DFT results

Within r2SCAN+rVV10, PtSr3I3 (No. 11) is found to have a hull distance of 26 meV atom⁻¹, an atomisation energy per atom of 3.83 eV atom⁻¹, a Fermi-level density of states of 0.32 per eV per atom, an unrenormalized Sommerfeld coefficient γ0 of 5.18 mJ/(mol K²), a density of 5.19 g/cm³ and a SOC-corrected formation energy of -1.470 eV atom⁻¹.

Within r2SCAN meta-GGA, CoTcCsP2 (No. 119) is found to have a hull distance of 0.0 meV atom⁻¹, an atomisation energy per atom of 4.28 eV atom⁻¹, a Fermi-level density of states of 0.54 per eV per atom, an unrenormalized Sommerfeld coefficient γ0 of 6.35 mJ/(mol K²) and a density of 5.29 g/cm³.

Within r2SCAN meta-GGA, Ti2MgScN (No. 123) is found to have a hull distance of 96 meV atom⁻¹, an atomisation energy per atom of 4.77 eV atom⁻¹, a Fermi-level density of states of 0.43 per eV per atom, an unrenormalized Sommerfeld coefficient γ0 of 5.00 mJ/(mol K²) and a density of 3.77 g/cm³.

PuAm2O6 (P-3m1) was studied in r2SCAN+U, where its hull distance equals 7 meV atom⁻¹, its Fermi-level density of states equals 0.58 per eV per atom, its unrenormalized Sommerfeld coefficient γ0 equals 12.33 mJ/(mol K²), its density equals 11.67 g/cm³ and its Fermi-level density of states g(EF) in the presence of SOC equals 0.69 per eV per atom.

Within r2SCAN meta-GGA, In2Te5 (No. 87) is found to have a lowest zone-center optical phonon frequency (negative if imaginary) of 45.82 cm-1, a directionally averaged linear coefficient of thermal expansion (CTE) at 300 K of 12.41 ppm/°C, a basal-plane linear expansion coefficient α⊥ at 300 K of 13.25 ppm/°C, a c-axis coefficient of thermal expansion (CTE) at 300 K of 10.72 ppm/°C, a Grüneisen coefficient at a temperature of 300 K of 0.536 and a Cp(300 K) of 171.71 J/(mol K).

Within r2SCAN meta-GGA, Al4Pd2Ir (No. 65) is found to have a hull distance of 63 meV atom⁻¹, an atomisation energy per atom of 5.09 eV atom⁻¹, a Fermi-level density of states of 0.27 per eV per atom, an unrenormalized Sommerfeld coefficient γ0 of 4.55 mJ/(mol K²), a density of 7.99 g/cm³ and a SOC-corrected formation energy of -0.837 eV atom⁻¹.

Mn2AsTe2 (R-3m) was studied in r2SCAN+rVV10, where its hull distance equals 68 meV atom⁻¹, its atomisation energy per atom equals 3.38 eV atom⁻¹, its Fermi-level density of states equals 0.39 per eV per atom, its unrenormalized Sommerfeld coefficient γ0 equals 4.55 mJ/(mol K²), its density equals 6.38 g/cm³ and its SOC-corrected formation energy equals -0.387 eV atom⁻¹.

amorphous silicon boron lithium oxide (Si0.5B0.45Li0.05O1.7) was studied in r2SCAN+rVV10 (remark: a learned potential made the glass; the cells have voids), where its vibrational entropy S_vib at 300 K equals 1.66 k_B per atom and its zero-point vibrational energy equals 115 meV atom⁻¹.

SrAu3In3 (Pmmn) was studied in r2SCAN meta-GGA, where its hull distance equals 0.0 meV atom⁻¹, its atomisation energy per atom equals 3.31 eV atom⁻¹, its Fermi-level density of states equals 0.34 per eV per atom, its unrenormalized Sommerfeld coefficient γ0 equals 5.53 mJ/(mol K²), its density equals 10.34 g/cm³ and its SOC-corrected formation energy equals -0.573 eV atom⁻¹.

NiK2As2 (No. 63) was studied in r2SCAN+rVV10, where its vib. entropy (50 K) equals 29.5 J/(mol K), its vib. entropy (100 K) equals 79.0 J/(mol K), its vib. entropy (200 K) equals 151.0 J/(mol K), its vib. entropy (298 K) equals 197.5 J/(mol K), its vib. entropy (600 K) equals 282.5 J/(mol K) and its vib. entropy (1000 K) equals 346.0 J/(mol K).

AgRhSr2C (No. 123) was studied in r2SCAN meta-GGA, where its hull distance equals 81 meV atom⁻¹, its atomisation energy per atom equals 4.09 eV atom⁻¹, its Fermi-level density of states equals 0.32 per eV per atom, its unrenormalized Sommerfeld coefficient γ0 equals 3.80 mJ/(mol K²) and its density equals 5.65 g/cm³.

ScSr2GeSe5 (No. 36) was studied in r2SCAN+rVV10, where its hull distance equals 58 meV atom⁻¹, its atomisation energy per atom equals 4.51 eV atom⁻¹, its Fermi-level density of states equals 0.06 per eV per atom, its unrenormalized Sommerfeld coefficient γ0 equals 1.17 mJ/(mol K²) and its density equals 4.86 g/cm³.

Ti2NiP (P21/m) was studied in r2SCAN meta-GGA, where its hull distance equals 38 meV atom⁻¹, its atomisation energy per atom equals 5.30 eV atom⁻¹, its Fermi-level density of states equals 0.61 per eV per atom, its unrenormalized Sommerfeld coefficient γ0 equals 5.76 mJ/(mol K²) and its density equals 5.55 g/cm³.

Sc2NbGa3 (Cmmm) was studied in r2SCAN meta-GGA, where its hull distance equals 122 meV atom⁻¹, its atomisation energy per atom equals 4.32 eV atom⁻¹, its Fermi-level density of states equals 0.57 per eV per atom, its unrenormalized Sommerfeld coefficient γ0 equals 8.04 mJ/(mol K²) and its density equals 6.17 g/cm³.

Within r2SCAN meta-GGA, lithium gallosilicate bromide sodalite (Ga3Li4Si3O12Br) is found to have a vib. entropy (50 K) of 30 J/(mol K), a vib. entropy (100 K) of 99 J/(mol K), a vib. entropy (200 K) of 253 J/(mol K), a vib. entropy (298 K) of 393 J/(mol K), a vib. entropy (600 K) of 713 J/(mol K) and a vib. entropy (1000 K) of 984 J/(mol K).

Within r2SCAN meta-GGA, Sn6Ru4Sr (No. 121) is found to have a hull distance of 0.0 meV atom⁻¹, an atomisation energy per atom of 4.50 eV atom⁻¹, a Fermi-level density of states of 0.54 per eV per atom, an unrenormalized Sommerfeld coefficient γ0 of 14.1 mJ/(mol K²), a density of 8.43 g/cm³ and a SOC-corrected formation energy of -0.265 eV atom⁻¹.

Ga2Au2Mg (No. 194) was studied in r2SCAN meta-GGA, where its hull distance equals 22 meV atom⁻¹, its atomisation energy per atom equals 3.20 eV atom⁻¹, its Fermi-level density of states equals 0.37 per eV per atom, its unrenormalized Sommerfeld coefficient γ0 equals 4.35 mJ/(mol K²), its density equals 9.44 g/cm³ and its SOC-corrected formation energy equals -0.381 eV atom⁻¹.

Within r2SCAN meta-GGA, Ag2GeSbS4 (No. 31) is found to have a hull distance of 118 meV atom⁻¹, an atomisation energy per atom of 3.17 eV atom⁻¹, a Fermi-level density of states of 0.15 per eV per atom, an unrenormalized Sommerfeld coefficient γ0 of 2.88 mJ/(mol K²), a density of 4.70 g/cm³ and a SOC-corrected formation energy of -0.169 eV atom⁻¹.

Al3CoY (No. 62) was studied in r2SCAN meta-GGA, where its hull distance equals 49 meV atom⁻¹, its atomisation energy per atom equals 4.44 eV atom⁻¹, its Fermi-level density of states equals 0.45 per eV per atom, its unrenormalized Sommerfeld coefficient γ0 equals 5.35 mJ/(mol K²) and its density equals 4.39 g/cm³.

Within r2SCAN meta-GGA, NbZrHf2O (No. 123) is found to have a hull distance of 92 meV atom⁻¹, an atomisation energy per atom of 6.63 eV atom⁻¹, a Fermi-level density of states of 0.52 per eV per atom, an unrenormalized Sommerfeld coefficient γ0 of 6.10 mJ/(mol K²), a density of 10.45 g/cm³ and a SOC-corrected formation energy of -1.096 eV atom⁻¹.

half-Heusler MgLiSb was studied in DFT (PBEsol), where its lowest zone-center optical phonon frequency (negative if imaginary) equals 219.2 cm-1, its directionally averaged linear coefficient of thermal expansion (CTE) at 300 K equals 15.75 ppm/°C, its Grüneisen coefficient at a temperature of 300 K equals 1.163, its Cp(300 K) equals 69.96 J/(mol K) and its third-law entropy at 298.15 K equals 93.42 J/(mol K).

Y2Hf2Ir3 (R-3m) was studied in r2SCAN meta-GGA, where its hull distance equals 0.0 meV atom⁻¹, its atomisation energy per atom equals 7.01 eV atom⁻¹, its Fermi-level density of states equals 0.31 per eV per atom, its unrenormalized Sommerfeld coefficient γ0 equals 5.04 mJ/(mol K²), its density equals 12.61 g/cm³ and its SOC-corrected formation energy equals -0.963 eV atom⁻¹.

Within PBEsol+DMFT, Ni5V (No. 12) is found to have an electronic specific heat coefficient Cel/T of 17.520 mJ/(mol K²).

Cu2Bi2LaO4Te2 (No. 139) was studied in r2SCAN+rVV10, where its hull distance equals 0.0 meV atom⁻¹, its atomisation energy per atom equals 4.57 eV atom⁻¹, its Fermi-level density of states equals 0.18 per eV per atom, its unrenormalized Sommerfeld coefficient γ0 equals 4.7 mJ/(mol K²), its density equals 7.99 g/cm³ and its SOC-corrected formation energy equals -1.404 eV atom⁻¹.